At the HSE06 level, Hg3SbBr (#167) shows a theoretical energy band gap of 0.00 eV.
At the r2SCAN+D3(BJ) level, a two-dimensional structure of dehydroxylated pyrophyllite (Al2Si4O11) (1 layer) shows a theoretical energy band gap of 5.17 eV.
According to HSE06, BaSn2O3 (#74) has a theoretical energy band gap of 1.29 eV.
According to HSE06, PbCu2CdTe3Se (Cm) has a theoretical energy band gap of 0.00 eV.
According to HSE06, La3YPSbBi2 (#6) has a theoretical energy band gap of 0.00 eV.
According to HSE06, a random solid solution of LaTi0.875Sc0.125O3 (#62) has a theoretical energy band gap of 1.91 eV.
According to r2SCAN, Co4AuGa5 (#123) has a theoretical energy band gap of 0.00 eV.
According to HSE06, tetragonal CsN3 has a theoretical energy band gap of 5.49 eV.